Calculated properties

formula, symmetry, theory, E_form [eV per atom]
Au4Ga2Bi3, #12, r2SCAN, -0.04